{"formula": "LiBr·H2O", "sg": "Cmcm", "xc": "r²SCAN", "remark": "without LO-TO splitting", "highest phonon wavenumber at q = 0 (without LO–TO splitting) [cm^-1]": 3538}
{"formula": "BaTa2F12", "sg": "P1", "xc": "r²SCAN", "remark": "without LO-TO splitting", "highest phonon wavenumber at q = 0 (without LO–TO splitting) [cm^-1]": 715}
{"formula": "Li16Nb2ON8", "sg": "R-3", "xc": "r²SCAN", "remark": "without LO-TO splitting", "highest phonon wavenumber at q = 0 (without LO–TO splitting) [cm^-1]": 813}
{"formula": "LiTlO", "sg": "C2/m", "xc": "rVV10", "remark": "without LO-TO splitting", "highest phonon wavenumber at q = 0 (without LO–TO splitting) [cm^-1]": 519}
{"formula": "RhCuTe4", "sg": "P2/m", "case": "+1.6% strain applied along the [100] axis", "xc": "r²SCAN", "remark": "without LO-TO splitting", "highest phonon wavenumber at q = 0 (without LO–TO splitting) [cm^-1]": 228}
{"formula": "ordered CdS0.4Se0.2Te0.4", "sg": "C2/m", "xc": "MACE-MPA-0 (machine-learned potential)", "remark": "without LO-TO splitting", "highest phonon wavenumber at q = 0 (without LO–TO splitting) [cm^-1]": 203}
{"formula": "Hf2MoVN2", "sg": "Pm", "xc": "GGA-PBEsol", "remark": "without LO-TO splitting", "highest phonon wavenumber at q = 0 (without LO–TO splitting) [cm^-1]": 594}
{"formula": "molybdenum mononitride", "sg": "P63/mmc", "case": "(10-10)-plane biaxial strain: +1.2%", "xc": "r²SCAN", "remark": "without LO-TO splitting", "highest phonon wavenumber at q = 0 (without LO–TO splitting) [cm^-1]": 578}